Calculated properties

## tetragonal Cu3AsS4 in #121, V(As) center
r2SCAN with HSE06 band edges results
remark: further charges may be stable
transition level ε(-/+) measured from the VBM: 0.55 eV
transition level ε(-/+) measured down from the CBM: 0.18 eV

## hexagonal AlPd2Ca in #194
DFT (r2SCAN) results
Ca-3d N(E_F) per eV per Ca atom: 0.28
Pd-4d N(E_F) per eV per Pd atom: 0.14
Al-3p N(E_F) per eV per Al atom: 0.54

## rhombohedral VNb6In2Cl18 in #148
r2SCAN+U results
E_VBM − E_VBM(opposite spin): 0.00 eV
opposite-spin conduction band edge above the CBM: 0.00 eV

## monoclinic TaCrSe4 in #10
r2SCAN+rVV10 results
normalized volume derivative of the magnetic moment, (V/M)(dM/dV): 0.18
K: 29.8 GPa

## hexagonal SnCuY3S7 in #173
DFT (r2SCAN) results
principal component of the electric field gradient at the yttrium site: -5.20 ×10²¹ V/m²
Y quadrupolar asymmetry parameter η_Q: 0.21
principal component of the electric field gradient at the copper site: 9.59 ×10²¹ V/m²
Cu quadrupolar asymmetry parameter η_Q: 0.00
size of the Cu NMR quadrupolar coupling C_Q: 51.0 MHz
highest zero-field quadrupole resonance frequency of the Cu nuclei: 25.5 MHz

## La5Pb3Sb in P63/mcm
DFT (r2SCAN) results
Pb 6p electron count per atom (filled states): 3.0
Pb 6p-band center vs. E_F (occupied states): -1.41 eV
Sb 5s electron count per atom (filled states): 1.4
Sb 5s-band center vs. E_F (occupied states): -8.98 eV
Sb 5p electron count per atom (filled states): 3.4
Sb 5p-band center vs. E_F (occupied states): -2.29 eV

## monoclinic Sn2OF5(100) in #12, outermost layer F, subsurface F and F, from the bulk band edges
hybrid DFT (HSE06) results
E_vac − E_VBM: 9.08 eV

## cubic La4ON3 in #221
DFT (r2SCAN) results
plasma frequency ω_p: 3.77 eV
RMS Fermi velocity: 7.00 ×10⁵ m/s
electrical resistivity times electron MFP: 24.5 ×10⁻¹⁶ Ω m²

## orthorhombic PtSc3Si3 in #62
DFT (r2SCAN) results
DOS at E_F with SOC: 0.54 per eV per atom
cohesive energy with SOC: 5.50 eV per atom

## normal spinel Mg2TiO4 in Fd-3m, Pr on Mg's site
r2SCAN with HSE06 band edges results
remark: further charges may be stable
luminescence band width at 300 K for capture of a hole by the defect with charge 0: 0.61 eV

## monoclinic PtBr2ClI in #12
rev-vdW-DF2 results
bulk modulus K: 25 GPa

## Fe6Pd5Pt in Immm
DFT (r2SCAN) results
DOS at E_F with SOC: 0.62 per eV per atom

## trigonal YCaTe2 in #164
r2SCAN, from the Fermi surface results
r2SCAN mean plasma frequency ω_p: 3.19 eV

## RbCaSbBr6 in P-31c
HLE17 results
remark: doubtful
electron effective mass m*: 7.27 mₑ

## tetragonal Tl2MgSiTe4 in #121, [100] axis strained by +3%, remaining dimensions unchanged
AM05 results
energy relative to the unstrained structure: 2.492 meV/atom
longitudinal stress in uniaxial tension (+) or compression (−): 0.834 GPa

## tetragonal ZnRh2Mo in #123
DFT (r2SCAN) results
interband contribution to ε_2 at 3 eV: 20
interband contribution to ε_2 at 5 eV: 8.1

## Ir3Y–amorphous HfO2 interface
r2SCAN with HSE06 band edges results
remark: a learned potential made the glass; doubtful
p-type barrier height: 3.88 eV

## VCo4Ga5 in P4/mmm
r2SCAN with spin–orbit coupling results
m_orb(V) for M ∥ c: -0.019 μ_B
orbital moment of V for a-axis magnetisation: -0.024 μ_B

## VH2 (111)/SrO (100) stack
r2SCAN+rVV10 results
remark: this method failed a lab check: work of separation
work per unit area to separate the interface into two free surfaces: 0.662 J/m2

## orthorhombic Pt2Y3La in #26
DFT (r2SCAN) results
interband contribution to ε_2 at 0.5 eV: 85
interband contribution to ε_2 at 0.75 eV: 41
interband contribution to ε_2 at 1 eV: 22
interband contribution to ε_2 at 1.25 eV: 17
interband contribution to ε_2 at 1.5 eV: 20
interband contribution to ε_2 at 2 eV: 18

## trigonal Dy2Ge6O2Se7 in #164
rev-vdW-DF2 results
remark: 4f moments left out
total magnetic moment per atom: 0.00 Bohr magnetons per atom

## tetragonal VCu2NaSe4 in #111
HISS+SOC results
c33: 32.75 GPa
c44: 0.63 GPa
polycrystalline Poisson's ratio ν (Hill average): 0.361

## monoclinic SnThK2Te4 in #10
r2SCAN+rVV10 shifted to the HSE06 gap results
calculated energy difference ΔE (absorption onset minus band gap): 0.82 eV
direct optical absorption onset E_onset at 10 μm⁻¹: 2.36 eV
direct absorption coefficient at 589 nm: 0.69 per μm
η_max of an ideal 0.5 μm thick solar cell (direct transitions only): 13.4 %

## LiSrRu2O8 in C2/m
DFT (r2SCAN) results
heat of formation: -1.45 eV per atom

## triclinic MnTi3Sb2P6O24 in #1
r2SCAN+U results
E_VBM − E_VBM(opposite spin): 1.53 eV
opposite-spin conduction band edge above the CBM: 0.19 eV

## tetragonal Ag4ScLa5 in #123
DFT (r2SCAN) results
average Bader charge of La: 1.12 e
average Bader charge of Sc: -0.25 e
average Bader charge of Ag: -1.34 e

## monoclinic Bi4SnIn3 in #12
r2SCAN+rVV10 results
DOS at E_F with SOC: 0.47 per eV per atom

## orthorhombic Pd2SrAs2 in #69
hybrid DFT (HSE06) results
DOS near E_F (about ±0.4 eV): 0.324 states/eV per atom

## ScLaPt2Al2 in P-3m1, at 8 GPa
hybrid DFT (HSE06) results
calculated energy band gap: 0.00 eV

## tetragonal Ca4Sr2Sb3F2 in #139
r2SCAN+rVV10 results
Sb 5s electron count per atom (filled states): 1.8
Sb 5s-band center vs. E_F (occupied states): -10.13 eV
Sb 5p electron count per atom (filled states): 5.0
Sb 5p-band center vs. E_F (occupied states): -3.25 eV
F 2p electron count per atom (filled states): 5.8
F 2p-band center vs. E_F (occupied states): -9.02 eV

## orthorhombic Zn2MgSrF8(010) in #65, film 10.6 angstroms in thickness
DFT (r2SCAN) results
surface energy: 0.47 J/m2

## InGa2Sb3 in Cc, Sb vacancy, site 4a at 0.37 0.41 0.11, in the growth that favours it most
r2SCAN+rVV10 with HSE06 band edges results
formation energy at the VBM for charge state +3: 3.07 eV
formation energy at the VBM for charge state -1: 2.44 eV
formation energy at the VBM for charge state -2: 2.81 eV
formation energy at the VBM for charge state -3: 3.31 eV